DFT results

We ran r²SCAN shifted to the HSE06 gap on Tl₂CuZnF₆ (I4/mmm) and found that its static refractive index n(0) is 1.79, its ε∞ is 3.19, its n(589 nm) is 1.82, its birefringence in the long-wavelength limit is 0.063, its birefringence (λ = 589 nm) is 0.075 and its Vd is 33.
When CsTlI₂ (P4/mmm) is calculated with r²SCAN shifted to the HSE06 gap + SOC, the static refractive index n(0) is 2.17, the ε∞ is 4.72, the n(589 nm) is 2.30, the birefringence in the long-wavelength limit is 0.015, the birefringence (λ = 589 nm) is 0.021 and the Vd is 12.
We ran r²SCAN shifted to the HSE06 gap on FrBrF2 (R-3m) and found that its static refractive index n(0) is 1.53, its ε∞ is 2.34, its n(589 nm) is 1.55, its birefringence in the long-wavelength limit is 0.258, its birefringence (λ = 589 nm) is 0.279 and its Vd is 43.
We ran r²SCAN+rVV10 shifted to the HSE06 gap on Al₂GeCl₈ (C2/m) and found that its static refractive index n(0) is 1.80, its ε∞ is 3.22, its n(589 nm) is 1.84, its birefringence in the long-wavelength limit is 0.085, its birefringence (λ = 589 nm) is 0.093 and its Vd is 27.
When LuYV₂O₈ (I4̄m2) is calculated with r²SCAN shifted to the HSE06 gap, the static refractive index n(0) is 2.05, the ε∞ is 4.20, the n(589 nm) is 2.10, the birefringence in the long-wavelength limit is 0.164, the birefringence (λ = 589 nm) is 0.179 and the Vd is 28.
We ran r²SCAN+rVV10 shifted to the HSE06 gap on CsRbSe₅ (Cm) and found that its static refractive index n(0) is 2.82, its ε∞ is 7.95, its n(589 nm) is 3.79, its birefringence in the long-wavelength limit is 0.642, its birefringence (λ = 589 nm) is 1.227 and its threshold energy for direct absorption of 1 per micrometer is 1.74 eV.
When KAgLaCl5 (C2/c) is calculated with r²SCAN+rVV10 shifted to the HSE06 gap, the static refractive index n(0) is 1.72, the ε∞ is 2.95, the n(589 nm) is 1.75, the birefringence in the long-wavelength limit is 0.037, the birefringence (λ = 589 nm) is 0.042 and the Vd is 34.
When Ca₃Cu₂O₅ (Immm) is calculated with r²SCAN shifted to the HSE06 gap, the static refractive index n(0) is 2.23, the ε∞ is 4.98, the n(589 nm) is 2.40, the birefringence in the long-wavelength limit is 0.667, the birefringence (λ = 589 nm) is 0.937 and the Vd is 7.9.
When C5H10N2O5 (C2/c) is calculated with r²SCAN+rVV10 shifted to the HSE06 gap, the static refractive index n(0) is 1.58, the ε∞ is 2.50, the n(589 nm) is 1.59, the birefringence in the long-wavelength limit is 0.211, the birefringence (λ = 589 nm) is 0.220 and the Vd is 61.
We ran r²SCAN shifted to the HSE06 gap on SrZnP₁₄ (Pnma) and found that its static refractive index n(0) is 3.07, its ε∞ is 9.42, its n(589 nm) is 3.54, its birefringence in the long-wavelength limit is 0.163, its birefringence (λ = 589 nm) is 0.176 and its threshold energy for direct absorption of 1 per micrometer is 2.00 eV.
We ran r²SCAN shifted to the HSE06 gap on K6Na14MgTl18 (Pm-3) and found that its static refractive index n(0) is 5.76, its ε∞ is 33.1, its n(589 nm) is 3.26, its threshold energy for direct absorption of 1 per micrometer is 0.45 eV, its calculated E_onset − Eg is 0.22 eV and its threshold energy for direct absorption of 10 per micrometer is 0.67 eV.
When ScCmSe3 (Cmcm) is calculated with r²SCAN shifted to the HSE06 gap, the static refractive index n(0) is 2.96, the ε∞ is 8.77, the n(589 nm) is 3.42, the birefringence in the long-wavelength limit is 0.094, the birefringence (λ = 589 nm) is 0.035 and the threshold energy for direct absorption of 1 per micrometer is 1.80 eV.
We ran r²SCAN+rVV10 shifted to the HSE06 gap on Ca₂CeThAs₄ (P2/m) and found that its static refractive index n(0) is 3.73, its ε∞ is 13.9, its n(589 nm) is 3.19, its birefringence in the long-wavelength limit is 0.344, its birefringence (λ = 589 nm) is 0.118 and its threshold energy for direct absorption of 1 per micrometer is 1.01 eV.
We ran r²SCAN shifted to the HSE06 gap on Sr2SnS3F2 (Pnma) and found that its static refractive index n(0) is 2.11, its ε∞ is 4.44, its n(589 nm) is 2.19, its birefringence in the long-wavelength limit is 0.133, its birefringence (λ = 589 nm) is 0.157 and its Vd is 17.
When Mg₂SnSiP₄ (I4̄) is calculated with r²SCAN shifted to the HSE06 gap, the static refractive index n(0) is 2.81, the ε∞ is 7.90, the n(589 nm) is 3.12, the birefringence in the long-wavelength limit is 0.042, the birefringence (λ = 589 nm) is 0.077 and the threshold energy for direct absorption of 1 per micrometer is 2.82 eV.
When Tl₂Ba₃UO₉ (P3̄m1) is calculated with r²SCAN shifted to the HSE06 gap, the static refractive index n(0) is 2.18, the ε∞ is 4.77, the n(589 nm) is 2.30, the birefringence in the long-wavelength limit is 0.011, the birefringence (λ = 589 nm) is 0.052 and the threshold energy for direct absorption of 1 per micrometer is 2.76 eV.
When Mg₂V₃O₈ (C2/m) is calculated with r²SCAN+U shifted to the HSE06 gap, the static refractive index n(0) is 2.20, the ε∞ is 4.83, the n(589 nm) is 2.32, the birefringence in the long-wavelength limit is 0.344, the birefringence (λ = 589 nm) is 0.437 and the threshold energy for direct absorption of 1 per micrometer is 2.80 eV.
When MnPaTiO6 (C2/c) is calculated with r²SCAN+U shifted to the HSE06 gap, the static refractive index n(0) is 2.28, the ε∞ is 5.22, the n(589 nm) is 2.40, the birefringence in the long-wavelength limit is 0.304, the birefringence (λ = 589 nm) is 0.364 and the threshold energy for direct absorption of 1 per micrometer is 2.73 eV.
When Mg₂UMoO₆ (R3) is calculated with r²SCAN+U shifted to the HSE06 gap, the static refractive index n(0) is 2.19, the ε∞ is 4.82, the n(589 nm) is 2.36, the birefringence in the long-wavelength limit is 0.029, the birefringence (λ = 589 nm) is 0.046 and the threshold energy for direct absorption of 1 per micrometer is 2.64 eV.
When BaAsH (P2₁/m) is calculated with r²SCAN+rVV10 shifted to the HSE06 gap, the static refractive index n(0) is 2.53, the ε∞ is 6.38, the n(589 nm) is 2.86, the birefringence in the long-wavelength limit is 0.077, the birefringence (λ = 589 nm) is 0.087 and the threshold energy for direct absorption of 1 per micrometer is 1.67 eV.
We ran r²SCAN+rVV10 shifted to the HSE06 gap on CaCuScTe₃ (Pnma) and found that its static refractive index n(0) is 3.06, its ε∞ is 9.39, its n(589 nm) is 3.89, its birefringence in the long-wavelength limit is 0.186, its birefringence (λ = 589 nm) is 0.735 and its threshold energy for direct absorption of 1 per micrometer is 1.42 eV.
When RbMg₂Zn₂P₃ (R3̄m) is calculated with r²SCAN shifted to the HSE06 gap, the static refractive index n(0) is 2.92, the ε∞ is 8.52, the n(589 nm) is 3.25, the birefringence in the long-wavelength limit is 0.084, the birefringence (λ = 589 nm) is 0.608 and the threshold energy for direct absorption of 1 per micrometer is 0.97 eV.
When Ba₂CuF₇ (C2/c) is calculated with r²SCAN shifted to the HSE06 gap, the static refractive index n(0) is 1.63, the ε∞ is 2.65, the n(589 nm) is 1.67, the birefringence in the long-wavelength limit is 0.198, the birefringence (λ = 589 nm) is 0.243 and the Vd is 16.
We ran r²SCAN+rVV10 shifted to the HSE06 gap on Sn₂P₂S₆ (R3̄) and found that its static refractive index n(0) is 2.82, its ε∞ is 7.94, its n(589 nm) is 3.17, its birefringence in the long-wavelength limit is 0.442, its birefringence (λ = 589 nm) is 0.623 and its threshold energy for direct absorption of 1 per micrometer is 2.51 eV. Experimentally, Sn2P2S6 (Pc) has a refractive index of 2.8 (single crystal, at 1313 nm).